First-principles data

crystal	symmetry	functional	remark	result
Ti2CuAg3	P-6m2	GGA-PBEsol	-	cell volume (6 atoms) 93.44 Å³
Zr<sub>2</sub>Ta<sub>2</sub>NbFe	C2/m	MACE-MPA-0 (machine-learned potential)	-	cell volume 222.8 Å³; number of atoms in the cell 12; volume per atom 18.56 Å³
chlorine trifluoride (ClF<sub>3</sub>)	Cmc2<sub>1</sub>	rev-vdW-DF2	-	cell volume (Z = 4) 234.1 Å³; volume per atom 14.63 Å³
L12 VPd<sub>3</sub>	-	r2SCAN meta-GGA	-	cell volume (Z = 1) 58.40 Å³
Sc<sub>2</sub>BeAl<sub>3</sub>	P6<sub>3</sub>/mmc	r2SCAN meta-GGA	-	cell volume 201.0 Å³; number of formula units Z 2; volume per atom 16.75 Å³
TiTa2SiC4	R3m	r2SCAN meta-GGA	-	cell volume (hexagonal axes) 247.3 Å³; number of atoms in the cell 24
Lu<sub>3</sub>GaO<sub>6</sub>	R-3	SevenNet-l3i5 (machine-learned potential)	-	cell volume (hexagonal axes) 775.0 Å³; number of formula units Z 6
MgSnO<sub>2</sub>	I4mm	SevenNet-l3i5+D3(BJ) (machine-learned potential)	-	cell volume (8 atoms) 134.2 Å³; volume per atom 16.78 Å³
TaPt<sub>5</sub>	C2/m	SevenNet-0 (machine-learned potential)	-	cell volume 191.6 Å³; number of atoms in the cell 12; volume per atom 15.96 Å³
Li<sub>3</sub>Pb	Fm-3m	PBE+D3	-	cell volume (16 atoms) 283.8 Å³
zinc-blende indium arsenide	F-43m	DFT-LDA	-	cell volume (8 atoms) 218.1 Å³
SrAu<sub>2</sub>Se<sub>4</sub>	I4<sub>1</sub>/a	DFT-LDA	-	cell volume 677.8 Å³; number of atoms in the cell 28
scandium niobate (ScNbO<sub>4</sub>)	Cmmm	MACE-MPA-0 (machine-learned potential)	-	cell volume 147.6 Å³; number of atoms in the cell 12
Zn3WO5	P-62c	r2SCAN meta-GGA	-	cell volume (18 atoms) 233.8 Å³; volume per atom 12.99 Å³
Fe<sub>2</sub>CuPt<sub>3</sub>Ni<sub>2</sub>	Pmmm	GGA-PBEsol	not the ground state	cell volume 102.5 Å³; number of atoms in the cell 8
lithium orthotantalate (Li<sub>3</sub>TaO<sub>4</sub>)	C2/m	GGA-PBEsol	-	cell volume 148.5 Å³; number of formula units Z 2
TlPbGaF6	P3	r2SCANh	-	cell volume (9 atoms) 141.8 Å³
WGa<sub>2</sub>	R-3m	r2SCAN meta-GGA	-	cell volume (hexagonal axes, 18 atoms) 297.3 Å³; volume per atom 16.51 Å³
vacancy-ordered double perovskite cesium hafnium chloride	-	GGA-PBEsol	-	cell volume (36 atoms) 1110 Å³
CoFe	R-3m	MACE-MPA-0 (machine-learned potential)	-	cell volume (hexagonal axes) 69.48 Å³; number of atoms in the cell 6
WPd2	Immm	r2SCAN+rVV10	-	cell volume (Z = 2) 88.11 Å³
InAl<sub>2</sub>P<sub>3</sub>	Imm2	r2SCAN meta-GGA	-	cell volume (Z = 2) 264.5 Å³; volume per atom 22.04 Å³
boron sulfide (B<sub>2</sub>S<sub>3</sub>)	R-3c	r2SCAN meta-GGA	-	cell volume (hexagonal axes) 569.7 Å³; number of formula units Z 6; volume per atom 18.99 Å³
KNaMgTe2	Ima2	GGA-PBE	-	cell volume (Z = 4) 709.6 Å³; volume per atom 35.48 Å³
V<sub>3</sub>Ni<sub>2</sub>Si	Fd-3m	r2SCAN+rVV10	-	cell volume 1185 Å³; number of formula units Z 16
LaAg<sub>2</sub>Sn<sub>2</sub>	I4/mmm	GGA-PBEsol	-	cell volume (10 atoms) 238.0 Å³
NbAlN<sub>2</sub>	P3m1	r2SCAN meta-GGA	-	cell volume 47.89 Å³; number of atoms in the cell 4
In<sub>2</sub>SnO<sub>4</sub>	Fd-3m	r2SCAN meta-GGA	-	cell volume (Z = 8) 829.9 Å³
Sn2SSe	Amm2	DFT-LDA	-	cell volume 191.0 Å³; number of formula units Z 2
Ru<sub>2</sub>Pt	I4/mmm	r2SCAN meta-GGA	-	cell volume 84.65 Å³; number of atoms in the cell 6; volume per atom 14.11 Å³
thallium monosulfide (TlS)	I4/mcm	GGA-PBE	-	cell volume (Z = 8) 446.1 Å³
HfVRuNi	P4mm	GGA-PBEsol	-	cell volume 56.96 Å³; number of atoms in the cell 4; volume per atom 14.24 Å³